With GGA-PBEsol, we obtain for Ti3Ni2Ag3 (P-62m) a unit cell volume of 119.1 Å³ and a number of atoms in the cell of 8. With r²SCAN, we obtain for Hf4Al3 (P6/mmm) a unit cell volume (7 atoms) of 133.3 Å³. With r²SCAN, we obtain for ZnAl (P63/mmc) a unit cell volume of 121.8 Å³ and a number of atoms in the cell of 8. Calculations on Ga4Al3N7 (R3m) with GGA-PBEsol yield a unit cell volume (hexagonal axes, 42 atoms) of 374.6 Å³. Calculations on Nb2V3MoFe3 (Imma) with r²SCAN yield a unit cell volume (36 atoms) of 502.2 Å³. Calculations on KVCl3 (P-1) with r²SCAN+U yield a unit cell volume (Z = 2) of 254.3 Å³. With LDA, we obtain for Ta2Si2CGe3 (Cmm2) (remark: doubtful: the cell's symmetry or starting geometry may have kept it from a lower structure) a unit cell volume of 501.5 Å³ and a number of formula units Z of 4. Calculations on Mg3ZnSe2Te2 (R3m) with r²SCAN yield a unit cell volume (hexagonal axes) of 685.9 Å³, a number of formula units Z of 3 and a volume per atom of 28.58 Å³. With r²SCAN, we obtain for CuAu2RhO4 (C2/m) a unit cell volume of 199.0 Å³ and a number of formula units Z of 2. With HSE, we obtain for CaCu2GeS4 (I-42m) a unit cell volume of 333.0 Å³ and a number of atoms in the cell of 16. With r²SCAN, we obtain for zinc-blende AlAs (F-43m) a unit cell volume of 182.9 Å³, a number of atoms in the cell of 8 and a volume per atom of 22.86 Å³. With r²SCAN, we obtain for AgMo6S8 Chevrel phase a unit cell volume (hexagonal axes) of 824.4 Å³ and a number of formula units Z of 3. Calculations on WCo (Pmma) with HSE yield a unit cell volume of 50.62 Å³ and a number of formula units Z of 2. Calculations on Ba3ZrSn2O9 (P-3m1) with rigid-ion Morse (force field) yield a unit cell volume (Z = 1) of 214.2 Å³. With r²SCAN, we obtain for Tb3Al (Pm-3m) a unit cell volume (Z = 1) of 108.0 Å³. Calculations on H3CdSI3 (P1) with rev-vdW-DF2 yield a unit cell volume (8 atoms) of 229.3 Å³ and a volume per atom of 28.66 Å³. Calculations on Ti2SbTe2 (P-3m1) with r²SCAN+rVV10 yield a unit cell volume of 128.1 Å³ and a number of atoms in the cell of 5. With HSE, we obtain for MgIn2SnN4 (I-42m) a unit cell volume (Z = 2) of 234.5 Å³. With r²SCAN, we obtain for SiGe (P-3m1) a unit cell volume (4 atoms) of 85.38 Å³. Calculations on In3GaAl4SbAs7 (Pm) with HSE yield a unit cell volume of 409.6 Å³, a number of formula units Z of 1 and a volume per atom of 25.60 Å³. With PET-MAD-S 1.6 (machine-learned potential), we obtain for Nb2InC (R3m) a unit cell volume (hexagonal axes, Z = 3) of 189.7 Å³ and a volume per atom of 15.81 Å³. With r²SCAN, we obtain for Pb2SnSSe2 (Imm2) a unit cell volume of 336.0 Å³ and a number of formula units Z of 2. Calculations on Y4MgRh5 (P4/mmm) with r²SCAN yield a unit cell volume of 189.1 Å³, a number of atoms in the cell of 10 and a volume per atom of 18.91 Å³. With AM05, we obtain for Cu2HgSnTe4 (I-42m) a unit cell volume (Z = 2) of 477.2 Å³. Calculations on Zr2Pt2Se7Te (P3m1) with rVV10 yield a unit cell volume of 296.5 Å³ and a number of atoms in the cell of 12. With LDA, we obtain for B1 cadmium sulfide a unit cell volume (8 atoms) of 156.0 Å³ and a volume per atom of 19.50 Å³. With r²SCAN+rVV10, we obtain for AgMnBr4 (P21/c) a unit cell volume of 315.7 Å³ and a number of formula units Z of 2. Calculations on magnesium dititanate (C2/m) with r²SCAN yield a unit cell volume of 172.8 Å³ and a number of formula units Z of 2. Calculations on Ti3N (R-3c) with SevenNet-0 (machine-learned potential) yield a unit cell volume (hexagonal axes, 24 atoms) of 332.4 Å³. With r²SCAN+rVV10, we obtain for U3NbSb5 (P63/mcm) a unit cell volume (18 atoms) of 453.4 Å³. With SCAN, we obtain for BScN2 (P-4m2) a unit cell volume of 38.79 Å³, a number of atoms in the cell of 4 and a volume per atom of 9.697 Å³. With GGA-PBEsol, we obtain for HfZr2NbN4 (Pmmm) a unit cell volume (8 atoms) of 90.99 Å³ and a volume per atom of 11.37 Å³.